Simulation summary

formula, space group, system, method, remark, result
Cs₂AgH₃, C2/c, -, r2SCAN, -, r2SCAN Eg w/o SOC 2.27 eV
LaRh₂Ga₃, Cmcm, -, r2SCAN, -, R at λ = 450 nm 42 %; R at λ = 550 nm 53 %; R at λ = 633 nm 56 %; R at λ = 650 nm 57 %
V₃CoNi₂, P4/mmm, -, r2SCAN, -, Re(ε) at 633 nm -0.58; imaginary part of the relative permittivity at 633 nm 30
BaAl₄As₂O₁₂, I4/m, temp. 600 K, r2SCAN, -, 100 × F_cubic/F_harmonic at classical thermal displacements 15; percent of heat-carrying phonon scattering due to four-phonon processes 7; coherence contribution to lattice thermal conductivity in percent 17
K₂Co₂PaO₆, P1, -, HSE06, -, "theoretical smallest direct band-gap energy Eg,dir 2.90 eV; theoretical Eg^SOC 2.26 eV"
NaAgF₆, R3̄, "+2% strain along the [11̄00] axis, no transverse cell relaxation", HSE06, -, theoretical band-gap energy 3.62 eV
Y₃In₄, R3̄, -, r2SCAN, -, occupation n_4d per Y atom 2.1; occupied Y 4d band centre relative to EF -1.93 eV; occupation n_5s per In atom 1.2; occupied In 5s band centre relative to EF -5.70 eV; occupation n_5p per In atom 2.1; occupied In 5p band centre relative to EF -2.34 eV
ZnTlAlS₃Te, P1, -, rVV10, doubtful: it includes the strain energy of another functional's geometry, ΔEf -0.63 eV atom⁻¹
KCu₂IBr₂, P2₁/m, -, r2SCAN+rVV10 shifted to the HSE06 gap, -, "direct absorption edge (α = 1 μm⁻¹) 3.57 eV; theoretical absorption onset energy minus bandgap 0.27 eV; direct absorption edge (α = 10 μm⁻¹) 4.30 eV; optical absorption coefficient for vertical transitions at a wavelength of 589 nm 0.00 per μm; ideal solar cell efficiency η (thickness L = 0.5 μm, direct absorption) 1.1 %"
hexagonal Ga2S3, P61, "Sm on Ga's site, site 6a at 0.01 0.33 0", r2SCAN with HSE06 band edges, 4f levels left out, (+/0) donor level above the valence band 0.32 eV; (+/0) donor level below the conduction band 2.60 eV; (0/2-) transition level above the valence band 2.88 eV; (0/2-) transition level below the conduction band 0.05 eV
ScHfB₄, Immm, -, r2SCAN, -, N_3d(EF) of Sc in states/(eV·Sc atom) 0.36; N_5d(EF) of Hf in states/(eV·Hf atom) 0.40; N_2p(EF) of B in states/(eV·B atom) 0.071
Rb₃MnF₅, I4/mcm, "neutral F monovacancy, F-rich growth conditions, 16l position at fractional coordinates 0.15, 0.65, 0.35", r2SCAN+U, -, change in net magnetisation 1 μ_B
C₁₀H₁₀Br₂N₂Pd, C2/m, -, HSE06, -, theoretical minimum direct band gap 3.610 eV
C₁₀H₁₄Cl₂F₅N₃Ti, C2/c, -, r2SCAN+rVV10 shifted to the HSE06 gap, -, long-wavelength index of refraction 1.73; high-frequency dielectric constant ε∞ 3.00; index of refraction at 589 nm 1.78; zero-frequency electronic birefringence Δn(0) 0.341; double refraction for 589 nm light 0.414; constringence 18
InAlS₃, Cmc2₁, -, r2SCAN+rVV10, -, theoretical 1L band gap 2.79 eV
HfAl₂F₈, C2/m, -, DD-PBE0, -, theoretical band-gap energy 5.77 eV